Simulation summary

Crystal	Space group	Case	Functional	Remark	ω_max(Γ) [cm-1]
Sb2SSeTe	P21/m	+2% biaxial strain in the (010) plane	rVV10	without LO-TO splitting	243
La2MgS4	Pnma	-	r2SCAN+rVV10	without LO-TO splitting	383
Ca2Ag2SeTeF2	P4mm	-	PBE0	without LO-TO splitting	288